crystal & space group & functional & conventional cell volume [Å³] & number of formula units Z \\
\hline
CeOF & P4/nmm & vdW-DF2 & 87.14 & 2 \\